DFT results

Within r²SCAN, LaAgZn11 in C2/m is found to have a reflectance (450 nm) of 71 %, a reflectance (550 nm) of 72 %, a reflectance (633 nm) of 69 % and a reflectance (650 nm) of 69 %.
Within r²SCAN, Ba2AgAu4Sn3 in P-4m2 is found to have a reflectance (450 nm) of 51 %, a reflectance (550 nm) of 62 %, a reflectance (633 nm) of 57 % and a reflectance (650 nm) of 56 %.
Within r²SCAN, tetragonal YAsSe in #139 is found to have a reflectance (450 nm) of 23 %, a reflectance (550 nm) of 35 %, a reflectance (633 nm) of 52 % and a reflectance (650 nm) of 54 %.
Within r²SCAN, Ca2Rh3Ge in R-3m is found to have a reflectance (450 nm) of 58 %, a reflectance (550 nm) of 61 %, a reflectance (633 nm) of 62 % and a reflectance (650 nm) of 62 %.
Within r²SCAN, monoclinic Sc6PS5 in #12 is found to have a reflectance (450 nm) of 6 %, a reflectance (550 nm) of 38 %, a reflectance (633 nm) of 64 % and a reflectance (650 nm) of 68 %.
cubic ZrRhPdZn in #216 was studied in r²SCAN, where its reflectance (450 nm) equals 43 %, its reflectance (550 nm) equals 41 %, its reflectance (633 nm) equals 39 % and its reflectance (650 nm) equals 41 %.
hexagonal Hf4ZnInC2 in #187 was studied in r²SCAN, where its reflectance (450 nm) equals 41 %, its reflectance (550 nm) equals 39 %, its reflectance (633 nm) equals 48 % and its reflectance (650 nm) equals 50 %.
hexagonal BaRhCu in #187 was studied in r²SCAN, where its reflectance (450 nm) equals 46 %, its reflectance (550 nm) equals 45 %, its reflectance (633 nm) equals 48 % and its reflectance (650 nm) equals 49 %.
Within r²SCAN, monoclinic Ta2Pd6Pt in #12 is found to have a reflectance (450 nm) of 54 %, a reflectance (550 nm) of 54 %, a reflectance (633 nm) of 56 % and a reflectance (650 nm) of 56 %.
Sr2Au3ZnAl4 in P-4m2 was studied in r²SCAN, where its reflectance (450 nm) equals 60 %, its reflectance (550 nm) equals 64 %, its reflectance (633 nm) equals 66 % and its reflectance (650 nm) equals 65 %.
Within r²SCAN, tetragonal Ca3HfRh4 in #123 is found to have a reflectance (450 nm) of 40 %, a reflectance (550 nm) of 53 %, a reflectance (633 nm) of 60 % and a reflectance (650 nm) of 62 %.
Within r²SCAN, Cu2Zn6Al in C2/m is found to have a reflectance (450 nm) of 70 %, a reflectance (550 nm) of 66 %, a reflectance (633 nm) of 70 % and a reflectance (650 nm) of 70 %.
SrMgZn2Ge2 in P-3m1 was studied in r²SCAN, where its reflectance (450 nm) equals 59 %, its reflectance (550 nm) equals 56 %, its reflectance (633 nm) equals 52 % and its reflectance (650 nm) equals 51 %.
tetragonal YBi2Cu2O4Se2 in #139 was studied in r²SCAN, where its reflectance (450 nm) equals 25 %, its reflectance (550 nm) equals 24 %, its reflectance (633 nm) equals 23 % and its reflectance (650 nm) equals 23 %.
Within r²SCAN, La7Ru2Ga2 in Imm2 is found to have a reflectance (450 nm) of 58 %, a reflectance (550 nm) of 59 %, a reflectance (633 nm) of 59 % and a reflectance (650 nm) of 59 %.
tetragonal SrNbRuAs2 in #119 was studied in r²SCAN, where its reflectance (450 nm) equals 44 %, its reflectance (550 nm) equals 38 %, its reflectance (633 nm) equals 46 % and its reflectance (650 nm) equals 46 %.
Within r²SCAN, ThCr2Si2-type NdCo2Si2 is found to have a reflectance (450 nm) of 37 %, a reflectance (550 nm) of 41 %, a reflectance (633 nm) of 42 % and a reflectance (650 nm) of 45 %.
tetragonal LaZn4 in #139 was studied in r²SCAN, where its reflectance (450 nm) equals 58 %, its reflectance (550 nm) equals 56 %, its reflectance (633 nm) equals 61 % and its reflectance (650 nm) equals 61 %.
Within r²SCAN, orthorhombic Nb4GaC2 in #63 is found to have a reflectance (450 nm) of 47 %, a reflectance (550 nm) of 51 %, a reflectance (633 nm) of 55 % and a reflectance (650 nm) of 56 %.
Within r²SCAN, tetragonal CrRh8 in #139 is found to have a reflectance (450 nm) of 74 %, a reflectance (550 nm) of 75 %, a reflectance (633 nm) of 79 % and a reflectance (650 nm) of 79 %.
Within r2SCAN+rVV10, monoclinic Bi3Te4 in #12 is found to have a reflectance (450 nm) of 59 %, a reflectance (550 nm) of 61 %, a reflectance (633 nm) of 58 % and a reflectance (650 nm) of 57 %.
Within r²SCAN, monoclinic Ni6Zn5Al in #10 is found to have a reflectance (450 nm) of 43 %, a reflectance (550 nm) of 57 %, a reflectance (633 nm) of 63 % and a reflectance (650 nm) of 64 %.
tetragonal Ag2TaSe4 in #111 was studied in r2SCAN+rVV10, where its reflectance (450 nm) equals 28 %, its reflectance (550 nm) equals 18 %, its reflectance (633 nm) equals 16 % and its reflectance (650 nm) equals 16 %.
Within r²SCAN, La3PdAg2 in Cmmm is found to have a reflectance (450 nm) of 48 %, a reflectance (550 nm) of 52 %, a reflectance (633 nm) of 43 % and a reflectance (650 nm) of 44 %.
Pt9In2Ga in P4/mmm was studied in r²SCAN, where its reflectance (450 nm) equals 63 %, its reflectance (550 nm) equals 67 %, its reflectance (633 nm) equals 62 % and its reflectance (650 nm) equals 62 %.
Within r²SCAN, CaCuZn2 in R3m is found to have a reflectance (450 nm) of 63 %, a reflectance (550 nm) of 62 %, a reflectance (633 nm) of 69 % and a reflectance (650 nm) of 72 %.
monoclinic Ca8Mg2Pt in #12 was studied in r²SCAN, where its reflectance (450 nm) equals 50 %, its reflectance (550 nm) equals 66 %, its reflectance (633 nm) equals 70 % and its reflectance (650 nm) equals 71 %.
Within r²SCAN, cubic PtZn4 in #229 is found to have a reflectance (450 nm) of 63 %, a reflectance (550 nm) of 68 %, a reflectance (633 nm) of 63 % and a reflectance (650 nm) of 62 %.
Within r²SCAN, trigonal Pd7Cu4Zn in #164 is found to have a reflectance (450 nm) of 54 %, a reflectance (550 nm) of 61 %, a reflectance (633 nm) of 64 % and a reflectance (650 nm) of 64 %.
monoclinic PdAuSe4 in #10 was studied in r²SCAN, where its reflectance (450 nm) equals 47 %, its reflectance (550 nm) equals 46 %, its reflectance (633 nm) equals 45 % and its reflectance (650 nm) equals 45 %.
Mn5Co3 in Cmmm was studied in r²SCAN, where its reflectance (450 nm) equals 53 %, its reflectance (550 nm) equals 51 %, its reflectance (633 nm) equals 55 % and its reflectance (650 nm) equals 57 %.
LaCoN in P42/mmc was studied in r²SCAN, where its reflectance (450 nm) equals 39 %, its reflectance (550 nm) equals 40 %, its reflectance (633 nm) equals 44 % and its reflectance (650 nm) equals 46 %.